Computed values

r2SCAN predicts that NiRhB [Fdd2, no. 43] has a plasma energy ħω_p of 3.42 eV, an rms electron group velocity at E_F of 3.17 ×10⁵ m/s, a product of resistivity and mean free path of 14.1 ×10⁻¹⁶ Ω m², a lowest plasma frequency ω_p of 3.01 eV, a ħω_p (max) of 3.76 eV and a resistivity–mean free path product along the best axis of 11.8 ×10⁻¹⁶ Ω m².
r²SCAN+rVV10 predicts that ferrosilite (FeSiO3) [Pbca, no. 61] has a single-crystal elastic constant C33 of 139 GPa, a single-crystal elastic constant C44 of 57.4 GPa and a single-crystal elastic constant C66 of 60.2 GPa.
r2SCAN predicts that the (001) surface plane of BaAu2Al [Pnma, no. 62] (Au termination above Al) has an outward displacement of the outermost Au atoms relative to the slab centre of -0.11 Å.
LDA gives SrAuAg [P-6m2, no. 187] a density of states within about 0.2 eV of the Fermi energy of 0.325 states/eV per atom and an avg. Fermi velocity v_F of 7.376 10⁵ m/s.